Calculated properties

According to r²SCAN, Ir<sub>4</sub>Cu<sub>2</sub>B<sub>3</sub> (#38) has a R(450 nm) of 49 %, a R(550 nm) of 48 %, a R(633 nm) of 46 % and a R(650 nm) of 46 %.
According to r²SCAN, LaPdAu<sub>4</sub> (#216) has a R(450 nm) of 53 %, a R(550 nm) of 53 %, a R(633 nm) of 57 % and a R(650 nm) of 58 %.
According to r²SCAN, SrZnSi<sub>2</sub> (#63) has a R(450 nm) of 43 %, a R(550 nm) of 49 %, a R(633 nm) of 54 % and a R(650 nm) of 55 %.
At the r²SCAN level, Ga3Bi (P63/mmc) shows a R(450 nm) of 78 %, a R(550 nm) of 79 %, a R(633 nm) of 78 % and a R(650 nm) of 78 %.
At the r2SCAN+rVV10 level, Ba2NiPt (R3m) shows a R(450 nm) of 41 %, a R(550 nm) of 43 %, a R(633 nm) of 41 % and a R(650 nm) of 42 %.
According to r2SCAN+rVV10, TaS<sub>2</sub> (#166) has a R(450 nm) of 21 %, a R(550 nm) of 44 %, a R(633 nm) of 47 % and a R(650 nm) of 47 %.
According to r²SCAN, CuZnSe2 (R3m) has a R(450 nm) of 10 %, a R(550 nm) of 4 %, a R(633 nm) of 12 % and a R(650 nm) of 28 %.
According to r²SCAN, ScAu4Si2 (Cmmm) has a R(450 nm) of 53 %, a R(550 nm) of 53 %, a R(633 nm) of 57 % and a R(650 nm) of 57 %.
According to r²SCAN, BaLa<sub>2</sub>Ta<sub>2</sub>N<sub>6</sub> (#139) has a R(450 nm) of 28 %, a R(550 nm) of 28 %, a R(633 nm) of 27 % and a R(650 nm) of 27 %.
At the r²SCAN level, Mo<sub>2</sub>Pd<sub>6</sub>Pt (#12) shows a R(450 nm) of 68 %, a R(550 nm) of 67 %, a R(633 nm) of 66 % and a R(650 nm) of 66 %.
At the r²SCAN level, Pt3Zn2Ga (Cmmm) shows a R(450 nm) of 44 %, a R(550 nm) of 50 %, a R(633 nm) of 58 % and a R(650 nm) of 59 %.
At the r²SCAN level, C15 ZrV2 (Fd-3m) shows a R(450 nm) of 61 %, a R(550 nm) of 62 %, a R(633 nm) of 62 % and a R(650 nm) of 62 %.
At the r²SCAN level, CeRh<sub>2</sub> (#227) shows a R(450 nm) of 58 %, a R(550 nm) of 61 %, a R(633 nm) of 64 % and a R(650 nm) of 64 %.
At the r²SCAN level, Cr2FeIr (Immm) shows a R(450 nm) of 61 %, a R(550 nm) of 62 %, a R(633 nm) of 58 % and a R(650 nm) of 58 %.
According to r²SCAN, Y<sub>6</sub>Rh<sub>5</sub>Cu (#65) has a R(450 nm) of 35 %, a R(550 nm) of 44 %, a R(633 nm) of 56 % and a R(650 nm) of 58 %.
At the r²SCAN level, LaCo<sub>2</sub>Al<sub>5</sub> (#71) shows a R(450 nm) of 47 %, a R(550 nm) of 46 %, a R(633 nm) of 47 % and a R(650 nm) of 47 %.
According to r²SCAN, Co2NiPtN (P4/mmm) has a R(450 nm) of 46 %, a R(550 nm) of 56 %, a R(633 nm) of 59 % and a R(650 nm) of 58 %.
According to r²SCAN, Sc5Rh4Al (P4/mmm) has a R(450 nm) of 39 %, a R(550 nm) of 45 %, a R(633 nm) of 52 % and a R(650 nm) of 54 %.
At the r²SCAN level, Zr<sub>2</sub>WB<sub>6</sub> (#191) shows a R(450 nm) of 41 %, a R(550 nm) of 51 %, a R(633 nm) of 56 % and a R(650 nm) of 58 %.
At the r²SCAN level, Sc<sub>2</sub>FeZn<sub>3</sub> (#166) shows a R(450 nm) of 46 %, a R(550 nm) of 53 %, a R(633 nm) of 57 % and a R(650 nm) of 58 %.
According to r²SCAN, Ag<sub>2</sub>Au<sub>5</sub>Al<sub>2</sub> (#12) has a R(450 nm) of 65 %, a R(550 nm) of 75 %, a R(633 nm) of 77 % and a R(650 nm) of 77 %.
At the r²SCAN level, AuCu4Ho (F-43m) shows a R(450 nm) of 55 %, a R(550 nm) of 50 %, a R(633 nm) of 39 % and a R(650 nm) of 40 %.
According to r²SCAN, Sc<sub>2</sub>ZrZn (#123) has a R(450 nm) of 50 %, a R(550 nm) of 53 %, a R(633 nm) of 49 % and a R(650 nm) of 49 %.
According to r²SCAN, Gd2InGe2 (P4/mbm) has a R(450 nm) of 51 %, a R(550 nm) of 51 %, a R(633 nm) of 49 % and a R(650 nm) of 49 %.